First-principles data

r2SCAN+rVV10 gives BaAg₂GaSe₄ (I222, orthorhombic) a theoretical VBM–CBM gap of 0.00 eV.
HSE12s+SOC predicts that NaLiPb₂S₃ (Cm, monoclinic) has a theoretical VBM–CBM gap of 1.52 eV.
DFT-HSE06 gives Y₃CrO₆ (R3̄, rhombohedral) a theoretical VBM–CBM gap of 4.85 eV.
DFT-HSE06 predicts that lithium scandium tetrafluoride (I4₁/a, tetragonal) has a theoretical VBM–CBM gap of 8.84 eV.
DFT-HSE06 gives CsNaIrCl₆ (P312, trigonal) a theoretical VBM–CBM gap of 1.42 eV.
DFT-HSE06 gives YScIn₂N₄ (Cmmm, orthorhombic) a theoretical VBM–CBM gap of 0.96 eV.
WC gives ordered Sn₀.₂₅Si₀.₂₅Ge₀.₅ (P4̄m2, tetragonal) (under an applied pressure of 0.5 GPa) a theoretical VBM–CBM gap of 0.00 eV.
rev-vdW-DF2 gives C₁₂H₁₄Cl₂N₂O₈ (P1̄, triclinic) a theoretical VBM–CBM gap of 3.10 eV.